Compound; Space group; Functional; Remark; Result
orthorhombic BaLaFeO4 (barium lanthanum iron oxide); No. 62; HSE06; -; calculated energy band gap 3.5 eV
cubic SiGe (110) on a tetragonal AlGaAs2 (112) [zincblende (110)] substrate, lattice match 2; -; HSE06; not checked against measurements; "VBM of SiGe relative to AlGaAs2 0.56 eV; CBM of SiGe relative to AlGaAs2 -0.19 eV"
monoclinic Ag2HgIrF8 (silver mercury iridium fluoride); No. 10; r2SCAN; -; volume per atom 15 A^3/atom
cubic CmAs; No. 225; r²SCAN+rVV10; -; "B/G ratio 1.47; longitudinal sound velocity 3.76 km s⁻¹; transverse acoustic velocity 2.25 km s⁻¹; mean sound speed 2.49 km s⁻¹; Debye temperature 251 K; κ_min 0.53 W/m·K"